DFT results

- indium monotelluride (InTe) [#166]: r²SCAN with spin–orbit coupling (remark: The undoped crystal's own electrons and holes change the coefficient by 10 μV/K or more up to 10¹⁸ per cm³ at 600 K and up to 10¹⁹ at 900 K, and the second set's often at heavier doping and lower temperature too. Those values hang on the gap, and on giving electrons and holes the same relaxation time. r2SCAN usually makes a gap too narrow. HSE06 gives these bands a gap of 0.84 eV) intrinsic a-axis thermopower at 300 K -527 μV/K, intrinsic a-axis thermopower at 600 K -339 μV/K, intrinsic a-axis thermopower at 900 K -263 μV/K, c-axis Seebeck coefficient αc (undoped, T = 300 K) 424 μV/K, c-axis Seebeck coefficient αc (undoped, T = 600 K) 177 μV/K, c-axis Seebeck coefficient αc (undoped, T = 900 K) 97 μV/K
- SiTe [Cmc21]: r²SCAN with spin–orbit coupling (remark: The undoped crystal's own electrons and holes change the coefficient by 10 μV/K or more up to 10¹⁸ per cm³ at 600 K and up to 10¹⁹ at 900 K, and the second set's often at heavier doping and lower temperature too. Those values, of which some even have their sign reversed, hang on the gap, and on giving electrons and holes the same relaxation time. r2SCAN usually makes a gap too narrow. HSE06 gives these bands a gap of 0.91 eV) intrinsic a-axis thermopower at 300 K -784 μV/K, intrinsic a-axis thermopower at 600 K -406 μV/K, intrinsic a-axis thermopower at 900 K -282 μV/K, b-axis Seebeck coefficient αb (undoped, T = 300 K) -487 μV/K, b-axis Seebeck coefficient αb (undoped, T = 600 K) -246 μV/K, b-axis Seebeck coefficient αb (undoped, T = 900 K) -152 μV/K
- AgScSe2 [P-3m1]: r²SCAN with spin–orbit coupling (remark: The undoped crystal's own electrons and holes change the coefficient by 10 μV/K or more up to 10¹⁸ per cm³ at 900 K, and the second set's often at heavier doping and lower temperature too. Those values hang on the gap, and on giving electrons and holes the same relaxation time. r2SCAN usually makes a gap too narrow. HSE06 gives these bands a gap of 1.38 eV) intrinsic a-axis thermopower at 600 K 175 μV/K, intrinsic a-axis thermopower at 900 K 88 μV/K, c-axis Seebeck coefficient αc (undoped, T = 600 K) 245 μV/K, c-axis Seebeck coefficient αc (undoped, T = 900 K) 342 μV/K
- CsCl-type silver(I) fluoride: r²SCAN with spin–orbit coupling (remark: The undoped crystal's own electrons and holes change the coefficient by 10 μV/K or more up to 10²¹ per cm³ at 300 K, up to 10²¹ at 600 K and up to 10²¹ at 900 K, and the second set's often at heavier doping and lower temperature too. Those values, of which some even have their sign reversed, hang on the overlap, and on giving electrons and holes the same relaxation time. r2SCAN can close a real gap. HSE06 gives these bands a gap of 1.18 eV) thermoelectric power of the undoped crystal at 300 K -23 μV/K, thermoelectric power of the undoped crystal at 600 K -34 μV/K, thermoelectric power of the undoped crystal at 900 K -39 μV/K
- BaZnBi2 [I4/mmm]: r²SCAN with spin–orbit coupling (remark: The undoped crystal's own electrons and holes change the coefficient by 10 μV/K or more up to 10²⁰ per cm³ at 300 K, up to 10²¹ at 600 K and up to 10²¹ at 900 K, and the second set's often at heavier doping and lower temperature too. Those values, of which some even have their sign reversed, hang on the overlap, and on giving electrons and holes the same relaxation time. r2SCAN can close a real gap. HSE06 gives these bands no gap) thermoelectric power of the undoped crystal at 300 K 31 μV/K, thermoelectric power of the undoped crystal at 600 K 1 μV/K, thermoelectric power of the undoped crystal at 900 K -19 μV/K
- Se1 Te1 [#1]: r²SCAN with spin–orbit coupling (remark: The undoped crystal's own electrons and holes change the coefficient by 10 μV/K or more up to 10¹⁸ per cm³ at 600 K and up to 10¹⁹ at 900 K, and the second set's often at heavier doping and lower temperature too. Those values hang on the gap, and on giving electrons and holes the same relaxation time. r2SCAN usually makes a gap too narrow. HSE06 gives these bands a gap of 0.86 eV) Seebeck coefficient α (undoped, direction of maximum σ, T = 900 K) 140 μV/K, intrinsic S at T = 300 K along the principal axis with the second-largest σ -288 μV/K, intrinsic S at T = 600 K along the principal axis with the second-largest σ -65 μV/K
- Cu1 Mg1 P2 Y1 [#156]: HSE06 with spin–orbit coupling thermoelectric power of the undoped crystal at 600 K 121 μV/K, thermoelectric power of the undoped crystal at 900 K 71 μV/K
- S3 Sb8 Se9 [#2]: HSE06 thermoelectric power of the undoped crystal at 900 K -546 μV/K
- Cd4 Hg1 Se5 [#160]: r²SCAN with spin–orbit coupling (remark: The undoped crystal's own electrons and holes change the coefficient by 10 μV/K or more up to 10¹⁸ per cm³ at 600 K and up to 10¹⁹ at 900 K, and the second set's often at heavier doping and lower temperature too. Those values, of which some even have their sign reversed, hang on the gap, and on giving electrons and holes the same relaxation time. r2SCAN usually makes a gap too narrow. HSE06 gives these bands a gap of 0.86 eV) intrinsic a-axis thermopower at 300 K -543 μV/K, intrinsic a-axis thermopower at 600 K -293 μV/K, intrinsic a-axis thermopower at 900 K -207 μV/K, c-axis Seebeck coefficient αc (undoped, T = 300 K) -734 μV/K, c-axis Seebeck coefficient αc (undoped, T = 600 K) -383 μV/K, c-axis Seebeck coefficient αc (undoped, T = 900 K) -268 μV/K
- Ge3 Si13 [#1]: r²SCAN with spin–orbit coupling (remark: The undoped crystal's own electrons and holes change the coefficient by 10 μV/K or more up to 10¹⁹ per cm³ at 900 K, and the second set's often at heavier doping and lower temperature too. Those values hang on the gap, and on giving electrons and holes the same relaxation time. r2SCAN usually makes a gap too narrow. HSE06 gives these bands a gap of 1.07 eV) thermoelectric power of the undoped crystal at 600 K -74 μV/K, thermoelectric power of the undoped crystal at 900 K -15 μV/K
- Ga1 Ni2 Sb1 Zr2 [#122]: HSE06 with spin–orbit coupling intrinsic a-axis thermopower at 600 K -250 μV/K, intrinsic a-axis thermopower at 900 K -198 μV/K, c-axis Seebeck coefficient αc (undoped, T = 600 K) -360 μV/K, c-axis Seebeck coefficient αc (undoped, T = 900 K) -313 μV/K
- K4P3 [Cmcm]: HSE06 with spin–orbit coupling intrinsic a-axis thermopower at 300 K -3 μV/K, intrinsic a-axis thermopower at 600 K -7 μV/K, intrinsic a-axis thermopower at 900 K -10 μV/K